DFT results

Crystal & Space group & System & Theory & Result \\
\hline
barium gadolinium iridium oxide Ba$_{3}$Gd$_{2}$IrO$_{9}$ & P-3m1, #164 & - & r²SCAN & number of electrons in occupied 5p states per Ba atom 5.9; Ba 5p-band center vs. VBM (occupied states) -11.52 eV; number of electrons in occupied 5d states per Gd atom 1.4; Gd 5d-band center vs. VBM (occupied states) -2.51 eV; number of electrons in occupied 4f states per Gd atom 7.1; Gd 4f-band center vs. VBM (occupied states) -1.88 eV \\
thallium beryllium bromide TlBeBr$_{3}$ & C2/m, #12 & - & r2SCAN+rVV10 & mean net atomic charge of Tl from Bader analysis 0.73 e; mean net atomic charge of Be from Bader analysis 1.69 e; mean net atomic charge of Br from Bader analysis -0.80 e \\
V-Mo compound V$_{5}$Mo & P-3m1, #164 & +2.4% equibiaxial strain in (0001) & optB88-vdW & cell volume per atom 13.9 A^3/atom \\
Pb$_{0.489}$Sr$_{0.511}$Se & Fm-3m, #225 & random alloy & r2SCAN+rVV10 & cell volume per atom 29.8 A^3/atom \\